Calculated properties

WSnV2S8 [No. 25] by rVV10 (remark: another spin order may be lower) → magnetic moment per formula unit 1.23 μB
CoUP2 [No. 129] by GGA-PBEsol → total spin moment per formula unit 1.26 μB
Ga5LuNd2O12 [No. 122] by r²SCAN (remark: 4f moments left out) → net magnetic moment 0.00 μB/formula unit
Mg2Cu2ZnSi [C2/m] by r²SCAN → M_tot per f.u. 0.00 Bohr magnetons